{"formula": "SnGeSe2", "sg": "P4/mmm, #123", "xc": "GGA-PBEsol", "conventional cell volume [Å³]": 95.73, "number of atoms in the cell": 4, "volume per atom [Å³]": 23.93}
{"formula": "Ti4Si3Ge", "sg": "Fmmm, #69", "xc": "MACE-MPA-0 (machine-learned potential)", "unit-cell volume [Å³]": 477.0, "number of atoms in the cell": 32}
{"formula": "massicot (PbO)", "xc": "optB86b-vdW", "unit cell volume [Å³]": 154.9, "number of atoms in the cell": 8, "volume per atom [Å³]": 19.37}
{"formula": "Sc11Rh4Al9", "sg": "Cmmm, #65", "xc": "r²SCAN", "unit-cell volume [Å³]": 896.6, "number of atoms in the cell": 48}
{"formula": "pyrochlore Gd2Zr2O7", "xc": "HSE", "cell volume V [Å³]": 1177, "number of formula units Z": 8}
{"formula": "FrClO4", "sg": "P42/nmc, #137", "xc": "r²SCAN", "unit cell volume [Å³]": 256.7, "number of formula units Z": 2}
{"formula": "SrZrO2Se", "sg": "P4mm, #99", "xc": "rSCAN", "unit-cell volume (Z = 1) [Å³]": 97.53}
{"formula": "Rb2Al2BiAsH2", "sg": "Pm, #6", "xc": "GGA-PBEsol", "unit cell volume (Z = 3) [Å³]": 611.0}